Calculated properties

hybrid DFT (HSE06) gives a (010) slab of ordered LiBr0.5I0.5 (space group Cm) (4.3 Å thick film) a calculated smallest direct gap of 5.838 eV.

DFT (r2SCAN) predicts that MgO4SnZn (space group P4_122) (temperature: 300, grain: 20) has a lattice thermal conductivity along c at 300 K by the Boltzmann equation in r2SCAN of 16.01 W/(m K).

DFT (PBEsol) predicts that dhcp Co (ferromagnetic (11-20) planes stacked antiferromagnetically) has a density of states within about 0.4 eV of the Fermi level of 2.300 states/eV per atom, a largest spin moment on one atom of 0.000 μB and an energy relative to the ferromagnetic start of 152.3 meV per Co atom. As measured, Co (phase not stated) has an ordered moment of 1.71 μB (for Co, net of 3d and 4s parts, neutron diffraction).

DFT (r2SCAN) predicts that BaNiSn (space group C2/m) has an elastic constant (C46) of 5.9 GPa.